Computed values

ScPt4In3 in I4/mmm, No. 139
functional: r2SCAN meta-GGA
volume-normalized absorption cross section of a small nanosphere in water (400–700 nm): 23 μm²/μm³
volume-normalized absorption cross section of a small nanosphere in water (700–1350 nm): 4.1 μm²/μm³